Simulation summary

We ran r²SCAN on gamma-LiIO3 and found that its elastic stiffness constant C44 is 15.3 GPa, its elastic stiffness constant C55 is 9.2 GPa and its elastic stiffness constant C66 is 19.0 GPa.
In experiments on WS2 (R3m), the density is 7.73 g/cm³ (3R). In experiments on WS2 (P63/mmc), the Young's modulus is 302.4 GPa (monolayer) and the bulk modulus is 61 GPa. We ran r2SCAN+rVV10 on 3R-WS2 in R3m and found that its elastic shear modulus is 42.1 GPa, its Young's modulus is 102 GPa, its Poisson's ratio is 0.22, its density is 7.58 g/cc, its B is 39.2 GPa and its universal anisotropy factor A_U is 6.7.
We ran r2SCAN+rVV10 with HSE06 band edges on tetragonal Cu2CdSiTe4(001) with a rhombohedral LaCuO2(01-12) overlayer and found that its valence band offset (LaCuO2 relative to Cu2CdSiTe4) is -1.46 eV and its conduction band offset (LaCuO2 relative to Cu2CdSiTe4) is 1.22 eV.
We ran MS2 on CuAlSTe in Ama2 (remark: doubtful: it includes the strain energy of another functional's geometry) and found that its formation enthalpy is -0.50 eV per atom.
We ran r2SCAN+rVV10 on Sn3AsSCl in P21/m and found that its α_s (opaque sample) is 52 %, its visible light transmittance of a 10 nm film is 20 %, its width of the energy range where the principal components of Re ε differ in sign is 0.00 eV and its interband ε_2 averaged over 800–2500 nm is 11.
When CuInSe2 (I-42d) is measured, the thermal conductivity is 0.086 W/(cm K) (273 K) and the thermal conductivity is 3.7 W/(m K) (chalcopyrite, 300 K). We ran PET-MAD-S 1.6+D3(BJ) (machine-learned potential) on chalcopyrite CuInSe2 and found that its isotropic average of the lattice thermal conductivity tensor at 300 K is 5.633 W/(m·K), its 300 K lattice thermal conductivity (LTC) transverse to the c axis is 5.534 W/(m·K), its c-axis component of the lattice thermal conductivity tensor at 300 K is 5.831 W/(m·K) and its direction-averaged lattice contribution to the thermal conductivity at 300 K with every element isotopically pure is 5.668 W/(m·K).
When conduction-band electrons in BaAgInF6 in P312 is calculated with r2SCAN + SOC, the thermopower at 300 K for a doping level of 1e+18 cm⁻³ is -425 μV K⁻¹, the thermopower at 300 K for a doping level of 1e+19 cm⁻³ is -233 μV K⁻¹ and the thermopower at 300 K for a doping level of 1e+20 cm⁻³ is -79 μV K⁻¹.
We ran r²SCAN on PbCuAsO4 in P-1 (temperature: 600 K) and found that its heat-carrier mean free path (median) is 9.6 nm, its κ-weighted median phonon speed is 1.7 km/s and its κ-weighted median phonon relaxation time is 5.0 ps.